formula & symmetry & theory & remark & result \\
\hline
wurtzite AlN & - & PET-MAD-S 1.6 (machine-learned potential) & - & cell volume V 41.63 Å³; number of formula units Z 2; volume per atom 10.41 Å³ \\
tetragonal ZnNb2Se6 & P42/mnm, no. 136 & MACE-MPA-0 (machine-learned potential) & - & cell volume V (18 atoms) 428.4 Å³; volume per atom 23.80 Å³ \\
tetragonal MgSc7Rh2Ag6 & I4mm, no. 107 & DFT (LDA) & - & cell volume V (Z = 2) 564.7 Å³; volume per atom 17.65 Å³ \\
tetragonal ZrPd2In & P4/mmm, no. 123 & DFT-PBEsol & - & cell volume V 71.66 Å³; number of formula units Z 1; volume per atom 17.91 Å³ \\
ZrW3O8 & P3m1 & r2SCAN+U & - & cell volume V 140.4 Å³; number of formula units Z 1; volume per atom 11.70 Å³ \\
tetragonal La6Sn3O2 & I4/mmm, no. 139 & BEEF-vdW & - & cell volume V (22 atoms) 653.6 Å³; volume per atom 29.71 Å³ \\
Sc2AlN3 & C2/c & DFT-PBEsol & - & cell volume V (24 atoms) 247.9 Å³; volume per atom 10.33 Å³ \\
UPtIn & P-62m & DFT-PBEsol & - & cell volume V 188.4 Å³; number of formula units Z 3; volume per atom 20.93 Å³ \\
tetragonal HfPtAg2 & I4/mmm, no. 139 & MACE-MPA-0 (machine-learned potential) & - & cell volume V 139.2 Å³; number of formula units Z 2 \\
triclinic Y4SeS4 & P-1, no. 2 & MACE-MPA-0 (machine-learned potential) & - & cell volume V 221.5 Å³; number of atoms in the cell 9; volume per atom 24.61 Å³ \\
α-PbF2 & - & PET-MAD-S 1.6 (machine-learned potential) & - & cell volume V (12 atoms) 193.0 Å³ \\
orthorhombic Ag2Au6Al & Immm, no. 71 & EAM (force field) & - & cell volume V 302.9 Å³; number of formula units Z 2 \\
monoclinic AgAlGeS4 & C2, no. 5 & PET-MAD-S 1.6 (machine-learned potential) & - & cell volume V (42 atoms) 954.7 Å³; volume per atom 22.73 Å³ \\
monoclinic HfSn2PtTe8 & P2/m, no. 10 & rev-vdW-DF2 & doubtful: it relaxed to a cell whose proportions differ from the given one's by over 8% & cell volume V (12 atoms) 363.0 Å³; volume per atom 30.25 Å³ \\
monoclinic TiSi3O8 & C2/m, no. 12 & PET-OMat-S (machine-learned potential) & - & cell volume V (24 atoms) 208.2 Å³ \\
VMoSi4 & Cmme & DFT-HSE06 & - & cell volume V 308.7 Å³; number of atoms in the cell 24 \\
hexagonal Mo3AsP2 & P-62c, no. 190 & SCAN+rVV10 & - & cell volume V 177.1 Å³; number of formula units Z 2 \\
BeCu2SnSe4 & Ama2 & DFT-r2SCAN & - & cell volume V (Z = 4) 695.2 Å³ \\
tetragonal ScCu2Ni2In & P-4m2, no. 115 & DFT-PBEsol & - & cell volume V 164.0 Å³; number of formula units Z 2 \\
tetragonal Ga4AsP2Sb & I-4, no. 82 & PET-OMat-S (machine-learned potential) & - & cell volume V 378.1 Å³; number of formula units Z 2; volume per atom 23.63 Å³ \\
BaAg2SnS4 & I222 & RPBE & - & cell volume V 448.5 Å³; number of formula units Z 2; volume per atom 28.03 Å³ \\
Ti4TaRu & C2/m & DFT-PBEsol & - & cell volume V (Z = 2) 189.9 Å³; volume per atom 15.82 Å³ \\
Ga2Sn2Bi & P4/mbm & PET-OMat-S (machine-learned potential) & - & cell volume V 260.2 Å³; number of atoms in the cell 10 \\
Cu5Si & P-62m & DFT (LDA) & - & cell volume V (6 atoms) 66.43 Å³ \\